* Ba₂SiOS₃ (P2₁/m): DFT (PBE) ΔEf -1.94 eV/atom
* CsMg₂SbH₂ (P3̄m1): r2SCAN+rVV10 density 3.18 g/cm3, crystal binding energy relative to isolated atoms 2.40 eV/atom
* monoclinic Nb6C5 (C2/m): r2SCAN, from the optical spectrum plasma frequency of the conduction electrons 3.74 eV
* TlTaBr₈ (thallium tantalum bromide) (P1̄): r2SCAN, of the electrons alone, at long wavelengths optical anisotropy Δn 0.533, index of refraction (n) 2.258
* intermetallic PtAgCu₂ (I4̄m2): DFT (PBEsol) (remark: without LO-TO splitting) highest-frequency Γ mode without LO–TO splitting 218 1/cm
* Ga₅AlN₆ (gallium aluminum nitride) (P3m1), -1.5% biaxial strain in the (0001) plane, other dimensions held: PBEsol+D3(BJ) hole effective mass (harmonic mean over directions) 0.519 m_e
* GaAsP2O8 (P1): DFT (r2SCAN) calculated energy band gap 4.85 eV
* BaTaO₃ (barium tantalum oxide) (Pm3̄m), wavelength: 496, thickness: 200: DFT (r2SCAN) smallest eigenvalue of the plasma frequency tensor 4.84 eV, ωp,mid/ωp,max (principal values) 1, transparency bandwidth above the lowest plasmon energy 0.06 eV, R at 496 nm 17 %, plasmonic figure of merit −ε′/ε″ at 496 nm 0.00, CIE 1976 lightness (L*) 53